First-principles data

## MnNiPdO6 [P312]
PBEsol results
remark: doubtful: it includes the strain energy of another functional's geometry
enthalpy of mixing ΔH_mix from the P-31m end members MnPd2O6 and MnNi2O6: 6.897 meV/atom